Computed values

Crystal  Symmetry  Theory  Density calculated in the random-phase approximation [g/cm^3]
TiNiH3  Cmcm, #63  derived from the RPA on the volume (on r2SCAN's orbitals)  5.19